We ran r²SCAN on LiErP4O12 (C2/c) (remark: 4f levels left out) and found that its calculated band gap is 6.90 eV. When Rb₂SnI₂Br₄ (I4/m) is calculated with r2SCAN+rVV10, the electron effective mass is 0.43 m_e.